According to HSE06, Co2K6O7 [P21/c] has a calculated bandgap energy of 3.2 eV.